Simulation summary

| compound | symmetry | method | Fermi-level density of states [per eV per atom] |
|---|---|---|---|
| tetragonal Ti2CaSb2O | P4/mmm | DFT (r2SCAN) | 0.16 |
| orthorhombic NiSbSe | Pmn21 | DFT (r2SCAN) | 0.51 |
| Ag4Ga2Al3 | P3m1 | DFT (r2SCAN) | 0.31 |
| monoclinic NpNi2Na2Te4 | C2/m | r²SCAN+rVV10 | 0.45 |
| orthorhombic Ag2PO4 | Fddd | DFT (r2SCAN) | 0.26 |
| hexagonal Cu3Mg2Ge | P63/mmc | DFT (r2SCAN) | 0.21 |
| Sr2Pt4Ga3P | P-4m2 | DFT (r2SCAN) | 0.41 |
| rhombohedral Al2ZnAu4Ag | R-3m | DFT (r2SCAN) | 0.22 |